Simulation summary

Calculations on Sr2NiSi in Amm2, orthorhombic with r²SCAN yield a plasma frequency of 1.49 eV, an RMS Fermi velocity of 2.28 ×10⁵ m/s, a ρλ of 57.3 ×10⁻¹⁶ Ω m², a smallest principal plasma frequency of 0.97 eV, a largest principal plasma frequency of 2.12 eV and a resistivity × MFP along the best axis of 30.4 ×10⁻¹⁶ Ω m².
Calculations on Ti6BSe2 in P-62m with r²SCAN yield a plasma frequency of 2.22 eV, an RMS Fermi velocity of 1.92 ×10⁵ m/s, a ρλ of 20.6 ×10⁻¹⁶ Ω m², a smallest principal plasma frequency of 1.89 eV, a largest principal plasma frequency of 2.37 eV and a resistivity × MFP along the best axis of 18.2 ×10⁻¹⁶ Ω m².
Calculations on Y4Pt2Ag in R-3m, rhombohedral with r²SCAN yield a plasma frequency of 3.67 eV, an RMS Fermi velocity of 4.42 ×10⁵ m/s, a ρλ of 16.6 ×10⁻¹⁶ Ω m², a smallest principal plasma frequency of 3.63 eV, a largest principal plasma frequency of 3.76 eV and a resistivity × MFP along the best axis of 15.9 ×10⁻¹⁶ Ω m².
Calculations on Ni12IrGe3 in P4/mmm, tetragonal with r²SCAN yield a plasma frequency of 2.70 eV, an RMS Fermi velocity of 1.95 ×10⁵ m/s, a ρλ of 16.1 ×10⁻¹⁶ Ω m², a smallest principal plasma frequency of 2.07 eV, a largest principal plasma frequency of 2.96 eV and a resistivity × MFP along the best axis of 13.7 ×10⁻¹⁶ Ω m².
Calculations on Cs3AgPb2Br9 in P-3m1, trigonal with r²SCAN+rVV10 yield a plasma frequency of 1.75 eV, an RMS Fermi velocity of 3.47 ×10⁵ m/s, a ρλ of 60.5 ×10⁻¹⁶ Ω m², a smallest principal plasma frequency of 1.71 eV, a largest principal plasma frequency of 1.82 eV and a resistivity × MFP along the best axis of 58.8 ×10⁻¹⁶ Ω m².
Calculations on Cu3SeS in Ama2 with r²SCAN yield a plasma frequency of 2.30 eV, an RMS Fermi velocity of 2.80 ×10⁵ m/s, a ρλ of 27.9 ×10⁻¹⁶ Ω m², a smallest principal plasma frequency of 1.12 eV, a largest principal plasma frequency of 3.59 eV and a resistivity × MFP along the best axis of 11.9 ×10⁻¹⁶ Ω m².
Calculations on Cu3As in Pm-3m with r²SCAN yield a plasma frequency of 7.54 eV, an RMS Fermi velocity of 10.0 ×10⁵ m/s and a ρλ of 8.86 ×10⁻¹⁶ Ω m².
Calculations on Ta3Mo2Mn in Cmmm, orthorhombic with r²SCAN yield a plasma frequency of 5.94 eV, an RMS Fermi velocity of 6.13 ×10⁵ m/s, a ρλ of 9.10 ×10⁻¹⁶ Ω m², a smallest principal plasma frequency of 5.53 eV, a largest principal plasma frequency of 6.31 eV and a resistivity × MFP along the best axis of 8.49 ×10⁻¹⁶ Ω m².